Calculations on a titanium vacancy (V$_\text{Ti}$) in baddeleyite TiO$_{2}$ (under the most favorable growth conditions for the defect) with r2SCAN with HSE06 band edges (remark: further charges may be stable) yield a defect formation energy at the valence band maximum (q = +2) of 4.19 eV, a defect formation energy at the valence band maximum (q = +1) of 4.80 eV, a defect formation energy at the valence band maximum (q = 0) of 5.58 eV, a defect formation energy at the valence band maximum (q = -1) of 7.24 eV, a defect formation energy at the valence band maximum (q = -2) of 9.09 eV and a defect formation energy at the valence band maximum (q = -4) of 11.92 eV.
With DD-RSH-CAM, we obtain for a hydrogen interstitial (H$_\text{i}$) in GaTeF (space group Pm) a transition level (-/+) above E$_{v}$ of 2.53 eV and a transition level (-/+) below E$_{c}$ of 0.85 eV.
Calculations on a cerium-on-yttrium substitution (Ce$_\text{Y}$) in YPS$_{4}$ (space group I4$_{1}$/acd) (8b position, fractional coordinates 0, 0.25, 0.12, optimal growth conditions for forming the defect) with r2SCAN with HSE06 band edges yield a formation energy for E$_{F}$ in the middle of the band gap of 0.21 eV.
With r2SCAN+rVV10, we obtain for Fr$_{2}$Nd$_{2}$MgCdPo$_{6}$ (0 2 1) (space group P2$_{1}$/m) a surface energy per unit area of 0.39 J m⁻².
With r²SCAN, we obtain for Ta$_{4}$GaC$_{2}$ (space group Cmcm) a 400–700 nm absorption cross section per volume of a sphere in water in the small-particle limit of 13 μm²/μm³ and a 700–1350 nm absorption cross section per volume of a sphere in water in the small-particle limit of 4.6 μm²/μm³.
Calculations on La$_{3}$AgGa$_{2}$ (space group P4/mmm) with r²SCAN yield a bare Drude plasma energy of 3.35 eV, a smallest eigenvalue of the unscreened plasma frequency tensor of 3.05 eV, an energy of the lowest-lying plasmon of 11.11 eV, a LSPR quality factor −ε′/ε″ (λ = 633 nm) of 0.30, a solar energy absorption of an opaque layer of 38 % and a VLT (10 nm film) of 23 %.
With r²SCAN, we obtain for Na$_{5}$AgS$_{3}$ (space group C2/c) an E$_{hull}$ of 36 meV per atom, a cohesive energy (E$_{coh}$) of 2.97 eV per atom and a ρ of 2.66 g/cc.
Calculations on CaSc2O4 (space group Cmcm) with r²SCAN yield a 3d-projected electron count per Sc site in the occupied bands of 1.2, a centre of gravity of the occupied Sc 3d states with respect to the top of the valence band of -2.33 eV, a 2p-projected electron count per O site in the occupied bands of 5.1 and a centre of gravity of the occupied O 2p states with respect to the top of the valence band of -1.80 eV.
With r²SCAN, we obtain for Ca$_{2}$Ni$_{3}$PdGe$_{4}$ (space group P$\bar{4}$m2) a 3d-projected electron count per Ni site in the occupied bands of 8.9, a nickel 3d band centre (filled states only, Fermi level at zero) of -2.04 eV, a 4d-projected electron count per Pd site in the occupied bands of 9.3, a palladium 4d band centre (filled states only, Fermi level at zero) of -3.85 eV, a 4s-projected electron count per Ge site in the occupied bands of 1.5 and a germanium 4s band centre (filled states only, Fermi level at zero) of -8.93 eV.
With r²SCAN, we obtain for Hf$_{3}$Pt$_{12}$Ga (space group P4/mmm) a formation energy from the elements of -0.99 eV per atom.
With MACE-MPA-0 (machine-learned potential), we obtain for B19 VPt (space group Pmma) (uniaxial ε_[010] = +1.6%, ε$_{⊥}$ = 0) an energy difference ΔE with respect to the unstrained lattice of 4.580 meV per atom and a uniaxial stress (+ tensile, − compressive) of 6.195 GPa.
With r2SCAN+DMFT at 600 K with U = 6.5 eV and a fixed double counting, we obtain for Fe$_{3}$Zn$_{2}$ (space group R$\bar{3}$m) (u: 6.5, double counting: fixed, bands: r2scan, kelvin: 600) a magnetic-ion character at the poorer band edge in DMFT, set to 0 if gapless or if a wide band determines the gap of 0.00 %.